Formula; Symmetry; Method; Unit-cell volume (9 atoms) [Å³]; Volume per atom [Å³]
Hf3Pt2NiSi3; P3m1, trigonal; r²SCAN; 159.2; 17.69